First-principles data

Formula  Symmetry  Theory  Unit cell volume (Z = 2) [Å³]  Volume per atom [Å³]
hexagonal CsRuO₃  P6₃/mmc  DFT-r2SCAN  180.8  18.08